formula  space group  theory  result
C2Gd2Re  Pnma  r²SCAN  energy above hull 0.0 meV/atom; cohesive energy 6.64 eV/atom; states at Fermi level 0.19 per eV per atom; unenhanced Sommerfeld coefficient 2.20 mJ/(mol K²); density 10.22 g/cm³; formation energy with spin-orbit coupling -0.465 eV/atom
NbPtSe5  Cmcm  r2SCAN+rVV10  energy above hull 31 meV/atom; cohesive energy 4.39 eV/atom; states at Fermi level 0.19 per eV per atom; unenhanced Sommerfeld coefficient 3.15 mJ/(mol K²); density 7.15 g/cm³; formation energy with spin-orbit coupling -0.613 eV/atom
CoCuPt4Ru2  C222  PBEsol+DMFT  electronic heat capacity coefficient γ 31.656 mJ/(mol K²)
Ho2O7Si2  Pnma  r²SCAN  vibrational entropy (50 K) 13 J/(mol K); vibrational entropy (100 K) 48 J/(mol K); vibrational entropy (200 K) 126 J/(mol K); vibrational entropy (298 K) 194 J/(mol K); vibrational entropy (600 K) 345 J/(mol K); vibrational entropy (1000 K) 475 J/(mol K)